DFT results

We ran r²SCAN on Ra2PbO4 in I4/mmm (at 300 K) and found that its cubic forces at classical thermal displacements percent of harmonic is 18, its four phonon percent of heat carrying phonons scattering is 15 and its tunnelling percent of conductivity is 9.